Calculated properties

Co3Si5 [C2/m, #12]
functional: DFT-r2SCAN
unit cell volume (Z = 4): 380.8 Å³

ZnSb2O3Cl2 [R32, #155]
functional: r2SCAN+D4
unit cell volume (hexagonal axes, 24 atoms): 467.8 Å³
volume per atom: 19.49 Å³

Zn2SrBaO4 [Amm2, #38]
functional: optB88-vdW
unit cell volume: 238.0 Å³
number of atoms in the cell: 16

Sc2Ba3O6 [I4/mmm, #139]
functional: DFT-r2SCAN
unit cell volume (22 atoms): 368.7 Å³

Y6PtI10 [P-1]
functional: r2SCAN+rVV10
unit cell volume: 626.8 Å³
number of atoms in the cell: 17

Ba3As2S6 [R3c, #161]
functional: optB86b-vdW
unit cell volume (hexagonal axes, 66 atoms): 1811 Å³

Ni3Ta2Si [P63/mmc, #194]
functional: DFT-r2SCAN
unit cell volume: 154.0 Å³
number of atoms in the cell: 12

Pt10RhIr [I4/mmm, #139]
functional: r2SCAN+D3(BJ)-ATM+SOC
unit cell volume: 359.8 Å³
number of formula units Z: 2

InAgMg [P-62m, #189]
functional: DFT-r2SCAN
unit cell volume (9 atoms): 182.9 Å³

GaInAl4P4As2 [Cm, #8]
functional: GFN1-xTB (tight binding)
unit cell volume (Z = 2): 536.1 Å³
volume per atom: 22.34 Å³

NaLuS2 (sodium lutetium sulfide) [R-3m, #166]
functional: DFT-r2SCAN
unit cell volume (hexagonal axes, Z = 3): 259.1 Å³

Pd2RbSe3 [P-3m1, #164]
functional: optB86b-vdW
unit cell volume (12 atoms): 319.2 Å³